{"formula": "Co4Al3Sn", "sg": "P4/mmm", "xc": "DFT-PBEsol", "unit cell volume (Z = 1) [Å³]": 96.94}
{"formula": "Sr2AgAuO4", "sg": "C2/m", "xc": "DFT-PBEsol", "unit cell volume (Z = 2) [Å³]": 245.0}